Compound; Space group; Functional; Result
monoclinic Fe3Rh3AsP2; Pm; MACE-MPA-0 (machine-learned potential); volume of the conventional unit cell (Z = 1) 117.5 Å³
triclinic Ca2Cd15Al2Si6O32; P-1; r2SCAN; "volume of the conventional unit cell 758.7 Å³; number of atoms in the cell 57"
monoclinic RbZnHTe; P2_1/m; r²SCAN+rVV10; volume of the conventional unit cell (Z = 4) 471.8 Å³
monoclinic Pb7S5Te2; C2/m; PBEsol; volume of the conventional unit cell (28 atoms) 777.6 Å³
hexagonal AgIn8GaAl6O24; P-6m2; r²SCANh; "volume of the conventional unit cell (40 atoms) 443.2 Å³; volume per atom 11.08 Å³"
CsSrBi; P4/nmm; HSEsol; "volume of the conventional unit cell (Z = 2) 291.6 Å³; volume per atom 48.60 Å³"
Zr2TaC3; I4/mmm; r2SCAN; volume of the conventional unit cell (12 atoms) 148.1 Å³
HBO2; Cc; r²SCAN+rVV10; volume of the conventional unit cell (Z = 4) 107.8 Å³
hexagonal Zr2AuC; P6_3/mmc; HISS; "volume of the conventional unit cell 135.1 Å³; number of formula units Z 2"
monoclinic Cs2TaVCl12; P2/m; HSE06; "volume of the conventional unit cell (Z = 1) 555.7 Å³; volume per atom 34.73 Å³"
tetragonal TiTaC2; P4/mmm; PET-OMAD-S (machine-learned potential); "volume of the conventional unit cell 41.75 Å³; number of formula units Z 1"
rhombohedral LiMg6V6O13; R-3; r2SCAN; "volume of the conventional unit cell (hexagonal axes) 732.4 Å³; number of atoms in the cell 78; volume per atom 9.390 Å³"
rhombohedral InGaCdO4; R3m; PBEsol; "volume of the conventional unit cell (hexagonal axes) 267.0 Å³; number of formula units Z 3"
HgIn2Ga2Cl6; P-1; r²SCAN+rVV10; volume of the conventional unit cell (11 atoms) 314.6 Å³
triclinic Na2(NO2)(NO3); P1; r2SCAN; "volume of the conventional unit cell 115.5 Å³; number of formula units Z 1"
RbReO3; Cmmm; r²SCANh; "volume of the conventional unit cell 268.0 Å³; number of formula units Z 4"
cubic PdSiTe; F-43m; r²SCAN-L; "volume of the conventional unit cell (12 atoms) 259.6 Å³; volume per atom 21.63 Å³"
rhombohedral Nb2WAl3; R-3m; SevenNet-l3i5 (machine-learned potential); "volume of the conventional unit cell (hexagonal axes) 295.1 Å³; number of atoms in the cell 18"
rhombohedral KRuCl6; R-3; r²SCAN+rVV10; volume of the conventional unit cell (hexagonal axes, 24 atoms) 589.2 Å³
LiNbO3-type ZnGeO3; R3c; r2SCAN; "volume of the conventional unit cell (hexagonal axes) 285.9 Å³; number of formula units Z 6"
monoclinic BiIr2O7; P2/c; r²SCAN+rVV10; "volume of the conventional unit cell (20 atoms) 228.2 Å³; volume per atom 11.41 Å³"
YTiNO2; I212121; PBEsol; "volume of the conventional unit cell 226.1 Å³; number of atoms in the cell 20"
orthorhombic In2Te3; Imm2; vdW-DF-cx; volume of the conventional unit cell (Z = 2) 352.0 Å³
Hf3C2N; P-3m1; r²SCAN+SOC; volume of the conventional unit cell (6 atoms) 73.19 Å³